NiScP in Pnma was studied in r2SCAN, where its unscreened plasma frequency equals 0.73 eV, its RMS Fermi velocity equals 2.72 ×10⁵ m/s, its electrical resistivity times electron MFP equals 283 ×10⁻¹⁶ Ω m², its minimum plasma frequency equals 0.56 eV, its ħω_p (max) equals 0.96 eV and its electrical resistivity times electron mean free path (ρ·λ) for transport along the best axis equals 176 ×10⁻¹⁶ Ω m².
Within r2SCAN, Al4Au2YSi in P4/nmm is found to have an unscreened plasma frequency of 4.38 eV, an RMS Fermi velocity of 8.55 ×10⁵ m/s, an electrical resistivity times electron MFP of 23.5 ×10⁻¹⁶ Ω m², a minimum plasma frequency of 3.95 eV, a ħω_p (max) of 4.58 eV and an electrical resistivity times electron mean free path (ρ·λ) for transport along the best axis of 23.1 ×10⁻¹⁶ Ω m².
Within r2SCAN, Ni9Co2Fe in P4/mmm is found to have an unscreened plasma frequency of 6.47 eV, an RMS Fermi velocity of 4.60 ×10⁵ m/s, an electrical resistivity times electron MFP of 7.57 ×10⁻¹⁶ Ω m², a minimum plasma frequency of 6.38 eV, a ħω_p (max) of 6.51 eV and an electrical resistivity times electron mean free path (ρ·λ) for transport along the best axis of 7.16 ×10⁻¹⁶ Ω m².
GaZnMg6Ba2 in R-3m was studied in r2SCAN, where its unscreened plasma frequency equals 2.37 eV, its RMS Fermi velocity equals 4.15 ×10⁵ m/s, its electrical resistivity times electron MFP equals 38.9 ×10⁻¹⁶ Ω m², its minimum plasma frequency equals 2.05 eV, its ħω_p (max) equals 2.51 eV and its electrical resistivity times electron mean free path (ρ·λ) for transport along the best axis equals 33.8 ×10⁻¹⁶ Ω m².
MgZn6Ga6 in Immm was studied in r2SCAN, where its unscreened plasma frequency equals 6.61 eV, its RMS Fermi velocity equals 9.96 ×10⁵ m/s, its electrical resistivity times electron MFP equals 12.0 ×10⁻¹⁶ Ω m², its minimum plasma frequency equals 5.84 eV, its ħω_p (max) equals 7.33 eV and its electrical resistivity times electron mean free path (ρ·λ) for transport along the best axis equals 10.2 ×10⁻¹⁶ Ω m².
Within r²SCAN+rVV10, anti-Th3P4-type Nd4Sb3 is found to have an unscreened plasma frequency of 2.34 eV, an RMS Fermi velocity of 2.52 ×10⁵ m/s and an electrical resistivity times electron MFP of 23.7 ×10⁻¹⁶ Ω m².
Within r2SCAN, CaYGa4 in I-4m2 is found to have an unscreened plasma frequency of 4.31 eV, an RMS Fermi velocity of 5.72 ×10⁵ m/s, an electrical resistivity times electron MFP of 15.7 ×10⁻¹⁶ Ω m², a minimum plasma frequency of 3.82 eV, a ħω_p (max) of 4.54 eV and an electrical resistivity times electron mean free path (ρ·λ) for transport along the best axis of 14.0 ×10⁻¹⁶ Ω m².
Au3PdF9 in Cc was studied in r2SCAN, where its unscreened plasma frequency equals 0.28 eV, its RMS Fermi velocity equals 1.01 ×10⁵ m/s, its electrical resistivity times electron MFP equals 682 ×10⁻¹⁶ Ω m², its minimum plasma frequency equals 0.18 eV, its ħω_p (max) equals 0.34 eV and its electrical resistivity times electron mean free path (ρ·λ) for transport along the best axis equals 493 ×10⁻¹⁶ Ω m².